First-principles data

Ti5Ga4 (space group P6_3/mcm, hexagonal) by DFT-r2SCAN (remark: the magnetic order is undecided) → net magnetic moment μ 0.27 μB per atom
DyGaTe (space group P-3m1, trigonal) by r2SCAN+rVV10 (remark: 4f moments left out) → net magnetic moment μ 0.00 μB per atom
Zn3SeS2 (space group Cc, monoclinic) by DFT-HSE06 → net magnetic moment μ 0.00 μB per atom
Ba7CuFe6F34 (space group C2/m, monoclinic) by r2SCAN+U → net magnetic moment μ 0.19 μB per atom
Ba2Fe2O7 (space group Fd-3m, cubic), constrained to the Ba2Ru2O7 lattice by DFT-PBEsol → net magnetic moment μ 0.58 μB per atom
LiAsTeO6 (space group P312, trigonal) by DFT-r2SCAN → net magnetic moment μ 0.00 μB per atom
Co4Rh5 (space group I4/mmm, tetragonal) by DFT-r2SCAN → net magnetic moment μ 1.37 μB per atom
ordered MgGe0.5Si0.5N2 (space group Pc, monoclinic) by DFT-HSE06 → net magnetic moment μ 0.00 μB per atom